Simulation summary

compound, space group, method, remark, result
KSr3SiCl3, Pm-3m, HSEsol, -, cell volume V (8 atoms) 237.1 Å³
Ag₃NbSe₄, No. 215, r²SCAN+rVV10, -, volume of the unit cell (Z = 1) 230.0 Å³
YScCu, I4mm, r²SCAN, -, unit cell volume 135.0 Å³; number of formula units Z 2
ZrCuAl, No. 74, MACE-MPA-0 (machine-learned potential), -, unit cell volume 195.4 Å³; number of atoms in the cell 12; volume per atom 16.29 Å³
germanium-I, -, PET-OMat-S (machine-learned potential), -, conventional cell volume (8 atoms) 191.9 Å³
Ta₂RuPt, No. 65, PBEsol, -, volume of the conventional unit cell (16 atoms) 251.6 Å³
Ti2SSe2Te, P3m1, rev-vdW-DF2, -, unit-cell volume (6 atoms) 135.9 Å³; volume per atom 22.65 Å³
TiAl₄, No. 87, r²SCAN, -, conventional cell volume 158.7 Å³; number of atoms in the cell 10
lithium zinc nitride, No. 14, SevenNet-l3i5+D3(BJ) (machine-learned potential), -, unit cell volume (Z = 4) 130.3 Å³
Ga₃AlSb₃As, No. 8, LDA, -, conventional cell volume 424.2 Å³; number of formula units Z 2; volume per atom 26.51 Å³
Ti₆NbAl₅, No. 10, MACE-MPA-0 (machine-learned potential), -, conventional cell volume (Z = 1) 198.5 Å³
NaCl-type mercury(II) sulfide, -, rVV10, -, unit cell volume 176.7 Å³; number of atoms in the cell 8
chalcopyrite cadmium tin diarsenide, No. 122, PBEsol, -, cell volume (Z = 4) 448.3 Å³
Cu2CdPbS2Se2, Fmm2, PBEsol, -, unit cell volume 738.9 Å³; number of atoms in the cell 32
infinite-layer SrCuO₂, No. 123, optPBE-vdW, -, unit cell volume 54.77 Å³; number of atoms in the cell 4; volume per atom 13.69 Å³
AgIn, No. 38, r²SCAN, -, cell volume V 264.7 Å³; number of atoms in the cell 12
Hg3SnS2Te2, P4/mmm, r²SCAN, -, unit-cell volume 206.1 Å³; number of atoms in the cell 8
L10 PdCd, -, r²SCAN, -, unit cell volume (Z = 1) 34.03 Å³
Sc₂InGaN₄, No. 12, r²SCAN, -, cell volume V 180.5 Å³; number of formula units Z 2; volume per atom 11.28 Å³
rock salt tin monoarsenide, -, PET-OMat-S (machine-learned potential), -, cell volume (Z = 4) 194.8 Å³; volume per atom 24.35 Å³
ThRuH₃, No. 221, PBE, -, unit cell volume 52.80 Å³; number of atoms in the cell 5
Ge₂BiSb₃Te₈, No. 21, PBE, -, unit-cell volume (Z = 2) 936.5 Å³
CoPdPAs, Pmm2, MACE-MPA-0 (machine-learned potential), doubtful: it relaxed to a cell whose proportions differ from the given one's by over 8%, conventional cell volume (8 atoms) 119.3 Å³; volume per atom 14.91 Å³
CuIn3, P4/mmm, MACE-MPA-0 (machine-learned potential), -, unit cell volume 90.21 Å³; number of atoms in the cell 4